## YZn$_{2}$Al$_{2}$ intermetallic (I4/mmm, tetragonal)
SevenNet-0 (machine-learned potential) results
lowest optical phonon at the zone centre (negative if imaginary): 83.67 cm⁻¹

## ordered Ti$_{0.5}$Hf$_{0.5}$C (R$\bar{3}$m, rhombohedral), on the lattice of TiVC2
HSE results
computed band gap: 0.00 eV

## Sr$_{2}$ZnI$_{6}$ (strontium zinc iodide) (P$\bar{3}$1m, trigonal)
r²SCAN results
net moment: 0.00 μB/atom

## BaPt$_{2}$Al intermetallic (Pnma, orthorhombic)
r²SCAN results
net moment: 0.00 μB/atom